Compound, Space group, System, Method, Remark, Result
orthorhombic Ba2AlSb2, Ibam, -, r²SCAN+rVV10, -, real part ε_1 of the complex permittivity for 633 nm light 8.8; imaginary part of the dielectric function at 633 nm 5.8
C16H13N3O5S, P-1, -, r²SCAN+rVV10, -, electric field gradient (EFG) V_zz at sulfur nuclei -0.86 ×10²¹ V/m²; EFG asymmetry parameter η at the S site 0.83; modulus of the sulfur nuclear quadrupole coupling e²Qq/h 1.45 MHz; max. NQR freq. (S) 0.805 MHz
monoclinic Sc2Fe3Si3, P21/m, -, r2SCAN, the magnetic order is undecided, largest site-resolved magnetic moment 2.77 μB; spontaneous magnetization 0.55 T; unsigned degree of spin polarisation at E_F 5 %
Hf3AlN(021) on AgAlS2(101), -, -, r²SCAN+rVV10 with HSE06 band edges, this method failed a lab check: a barrier's change between two metals on one substrate, E_c − E_F at the interface 0.75 eV; E_F − E_v at the interface 2.44 eV
L11-ordered AuCu, -, "Pt dopant on an Au site, substituted fraction x = 1/16", PBEsol, -, substitutional energy -0.3 eV
cubic ordered Zr0.5Ti0.5Co, Fm-3m, -, PET-OMat-S (machine-learned potential), -, E_f -0.3 eV atom⁻¹
cubic Ti3Pd, Pm-3n, -, PET-OMAD-S (machine-learned potential), -, compression modulus 133 GPa
NiVO4, Imma, +1.2% biaxial strain in the (001) plane, HSE06, -, magnetization M 0.2 μB per atom
CaMgTi4O10, Amm2, -, r²SCAN+D3(BJ), -, hole effective mass m_h* harmonically averaged over directions 2.425 m_e
monoclinic Y3Cu2Ga4, C2/m, -, r2SCAN, -, real part ε_1 of the complex permittivity for 633 nm light -5.3; imaginary part of the dielectric function at 633 nm 14
orthorhombic La3InSn6, Cmmm, -, r2SCAN, -, computed band gap with SOC 0.00 eV
CuRhSnS4, Imma, electrons, r²SCAN + spin-orbit coupling, "The undoped crystal's own electrons and holes change the coefficient by 10 μV/K or more up to 10¹⁹ per cm³ at 900 K, and the second set's often at heavier doping and lower temperature too. Those values hang on the gap, and on giving electrons and holes the same relaxation time. r2SCAN usually makes a gap too narrow. HSE06 gives these bands a gap of 1.55 eV", Seebeck coefficient at 600 K and a carrier concentration of 1e+18 cm⁻³ -639 μV K⁻¹; Seebeck coefficient at 600 K and a carrier concentration of 1e+19 cm⁻³ -443 μV K⁻¹; Seebeck coefficient at 600 K and a carrier concentration of 1e+20 cm⁻³ -253 μV K⁻¹; Seebeck coefficient at 600 K and a carrier concentration of 1e+21 cm⁻³ -101 μV K⁻¹
Y2Rh5ZnGe2, P4/mbm, -, r2SCAN, -, "Drude plasma energy ħΩ_p 2.80 eV; Fermi-surface rms average of v_F 5.15 ×10⁵ m/s; product of electrical resistivity ρ and carrier mean free path λ 33.6 ×10⁻¹⁶ Ω m²; min. plasma freq. 1.64 eV; ω_p,max 4.25 eV; best-axis ρλ 15.3 ×10⁻¹⁶ Ω m²"
"non-crystalline gallium-arsenic-selenium-sulfur (20 at.% Ga, 22 at.% As, 36 at.% Se and 22 at.% S)", -, -, r²SCAN+rVV10, a learned potential made the glass, harmonic c_V at 500 K 0.368 kJ/(kg K); harmonic c_V at 600 K 0.371 kJ/(kg K)
monoclinic SbSe2, C2/m, at 300 kelvin, r²SCAN+rVV10, -, frequency at 50% cumulative lattice thermal conductivity 36 cm⁻¹; frequency at 90% cumulative lattice thermal conductivity 97 cm⁻¹
tetragonal Cs2TeCl4Br2(100) slab, I4/mmm, film 3.8 angstroms in thickness, r2SCAN, -, surface electron affinity (EA) 3.5 eV
PtCuZn3, C2/c, "(001) surface, 8.7 Å film", HSE06, -, computed band-gap energy 0.0 eV
rhombohedral Sr2ZnAl, R3m, -, r²SCAN+rVV10, -, imaginary part of the dielectric constant due to interband transitions at 0.5 eV 44; imaginary part of the dielectric constant due to interband transitions at 0.75 eV 38; imaginary part of the dielectric constant due to interband transitions at 1 eV 25; imaginary part of the dielectric constant due to interband transitions at 1.25 eV 15; imaginary part of the dielectric constant due to interband transitions at 1.5 eV 17; imaginary part of the dielectric constant due to interband transitions at 2 eV 7.9
tetragonal MgMnRh2C, P4/mmm, -, r2SCAN, -, absorptive part ε_2 of the interband dielectric function averaged from 800 to 2500 nm 23
C15H11ClLiN3O4, P-1, -, r²SCAN+rVV10 shifted to the HSE06 gap, -, RI (long-wavelength limit) 1.84; ε_∞ 3.37; refractive index at 589 nm 1.91; long-wavelength birefringence 0.484; 589 nm birefringence 0.582; ν_d 14
LaTiNbO6, C2, -, r2SCAN, -, energy above the convex hull 14 meV per atom; cohesive energy per atom 6.95 eV atom⁻¹; crystallographic density D_x 5.27 g/cm³
rhombohedral RbSe3Br, R3m, -, PBEsol, -, CBM effective mass 1.37 m_e
monoclinic lutetium titanate (Lu2Ti2O7), C2/m, at 300 kelvin, r2SCAN, -, frequency at 50% cumulative lattice thermal conductivity 53 cm⁻¹; frequency at 90% cumulative lattice thermal conductivity 165 cm⁻¹
tetragonal Au6ZnSb, P4/mmm, -, r2SCAN, -, DOS at the Fermi level 0.33 per eV per atom
orthorhombic Ca2Pt5Be4, Fmmm, -, r2SCAN, -, average QTAIM charge of Ca 1.47 e; average QTAIM charge of Pt -1.83 e; average QTAIM charge of Be 1.55 e
Fr2NaYCl6, Fm-3m, -, HSE06, -, computed band-gap energy 6.5 eV
rhombohedral Hf2PtAl3(01-12) slab, R-3m, "outermost layer Hf, subsurface PtAl", r2SCAN, -, electron work function 3.5 eV
orthorhombic La10NiSi5, Fmm2, -, r2SCAN, -, mean Bader basin volume V_Bader of La 26.9 Å3; mean Bader basin volume V_Bader of Ni 24.1 Å3; mean Bader basin volume V_Bader of Si 31.5 Å3
tetragonal La4PS3, I4/mmm, -, r²SCAN+rVV10, -, R(450 nm) 21 %; R(550 nm) 12 %; R(633 nm) 14 %; R(650 nm) 20 %
Ca2SnSiO4I2, P-1, -, r²SCAN+rVV10, -, computed direct band gap 3.74 eV
ZnBe4(CN2)5, I-4, -, "r²SCANh, of the electrons alone, at long wavelengths", -, birefringence Δn 0.619; refr. index 1.860
trigonal ordered PbGe0.25Si1.75, P3m1, P = 2 GPa, TASK, -, computed band-gap energy 0.0 eV